Calculated properties

We ran DFT (PBEsol) on Ba2Pt2Au2BiAsSn2 in Pm and found that its unit cell volume is 241.3 Å³, its number of atoms in the cell is 10 and its volume per atom is 24.13 Å³.

When CaAl2C2 in P-3m1 is calculated with DFT (r2SCAN), the volume of the conventional unit cell is 64.80 Å³, the number of atoms in the cell is 5 and the volume per atom is 12.96 Å³.